ordered Cd0.75Zn0.25Te (Amm2), -1.5% strain applied along the [100] axis by DFT (PBEsol) -> energy relative to the unstrained cell 1.024 meV/atom, uniaxial stress, positive in tension -0.674 GPa